First-principles data

According to GGA-PBEsol, dolomite-type MgSrC2O6 (+2% biaxial strain in (0001), no Poisson relaxation) has a static relative permittivity of 10. According to r²SCAN, CuSbO3F (P-1) has a size of the spin moment per copper atom with spin-orbit interaction included of 0.66 μB. At the HSE06 level, a CdI2-type CoBr2(0001) slab (terminated by Br over Co, from the bulk band edges) shows a CBM depth below vacuum of 3.9 eV. At the GGA-PBEsol level, La2Mg2Sb2N (I4/mmm) shows a bulk modulus B0 of 66 GPa. According to PET-OMat-S (machine-learned potential), ZnPb4S2Se3 (R-3m) has an E_f of -0.5 eV per atom. According to r2SCAN+U, VTl2O3 (Cmc21) (remark: the magnetic order is undecided) has a largest atom-resolved magnetic moment of 0.72 μB and a net magnetization of 0.05 T. According to r²SCAN, the (001) surface of Mg2CrRh5B2 (P4/mbm) (ending in 5 Rh over Mg2CrB2) has a vacuum work function of 4.2 eV. According to r2SCAN's bands fitted to HSE06's (with spin-orbit coupling), Cu3AgO2 (I4132) (temperature: 600, bands: hse06, carriers: holes, doping: 19) has a band-gap energy of the bands employed, from HSE06 with spin-orbit coupling (SOC) of 1.56 eV. According to r²SCAN, CsAgN2O6 (C2/m) has a frequency of the most intense Raman mode of 102 cm⁻¹, a percentage share of the strongest Raman line in the spectrum's area of 44, a scattering efficiency of the strongest Raman-active phonon of 240 ×10⁻⁹ per cm per sr, a Raman efficiency summed over all modes of 540 ×10⁻⁹ per cm per sr and a mean optical dielectric constant of 2.59. At the r²SCAN level, substitutional tellurium on the bromine site (Te_Br) in a sheet of ordered ScOCl0.5Br0.5 (1-in-4 replacement) (remark: doubtful) shows a CBM depth below vacuum of 6.0 eV. According to HSE06, substitutional nitrogen on the oxygen site (N_O) in Ba2P2TeO9 (P-1) (2i site at (0.47, 0.7, 0.81)) has a (+1/0) charge transition level above the VBM of 0.95 eV, a (+1/0) charge transition level below the CBM of 4.21 eV, a (0/-1) charge transition level above the VBM of 1.51 eV and a (0/-1) charge transition level below the CBM of 3.65 eV. According to r²SCAN, Zn2CuMg3 (Cmcm) has a Cu 3d partial density of states at the Fermi level per eV per Cu atom of 0.053 and a Zn 3d partial density of states at the Fermi level per eV per Zn atom of 0.005. At the r2SCAN+U level, BaMoF7 (P21/m) shows an average net Bader charge per Ba atom of 1.80 e, an average net Bader charge per Mo atom of 2.99 e and an average net Bader charge per F atom of -0.68 e. According to r²SCAN, Ni3Pr2Ge5 (Ibam) has a Fermi-level density of states of 0.30 per eV per atom. At the GGA-PBEsol level, InCo2Mg (P4/mmm) shows an average volume per atom of 14 Å^3/atom. At the HSE06 level, CsKIn2O2 (Cm) (remark: without LO-TO splitting) shows a highest phonon wavenumber at q = 0 (without LO–TO splitting) of 398 cm⁻¹. At the r2SCAN+rVV10 level, Ba3Sb4O (P21/c) shows a Vzz(O) of 0.75 ×10²¹ V/m², an asymmetry parameter η of the O EFG tensor of 0.13, a magnitude of the O quadrupole coupling constant of 0.466 MHz and a highest nuclear quadrupole resonance frequency of oxygen of 0.139 MHz. According to r²SCAN, SrCu4Ag (Cmmm) has a bulk modulus B0 of 87 GPa. According to r²SCAN, Ru on CdSe(10-10) has an interfacial energy σ of 1.53 J/m^2. At the r²SCAN level, Ti3Pt4Bi2Sb2 (I-42m) (remark: signs depend on the cell's orientation) shows a piezoelectric matrix element e14 (stress-charge form) of -0.37 C/m² and a piezoelectric matrix element e36 (stress-charge form) of -0.36 C/m². At the HSE06 level, Ag2MnSnCl6 (R-3) shows a computed band gap Eg of 3.8 eV. At the r²SCAN level, Hf2Ga on a SiGe(001) substrate shows an interfacial energy σ of 0.20 J/m^2. At the GGA-PBEsol level, a neutral Mo vacancy (8-fold site) in Mo5Cr4 (I4/mmm) (27-atom cell, Cr-rich) (remark: doubtful) shows a defect formation energy of 2.6 eV. At the r²SCAN level, ordered PbS0.25Se0.5Te0.25 (R3m) shows an average volume per atom of 30 Å^3/atom.